Computed values

DFT (r2SCAN) gives Hf8Co3Pd (space group C222) a bare plasma frequency ωpl of 2.01 eV, an rms electron group velocity at EF of 2.22 ×10⁵ m/s, a ρ0λ product of 29.6 ×10⁻¹⁶ Ω m², a smallest principal plasma frequency of 1.85 eV, a plasma frequency along the direction where it is highest of 2.11 eV and a resistivity scaling figure of merit ρλ for the best axis of 27.1 ×10⁻¹⁶ Ω m².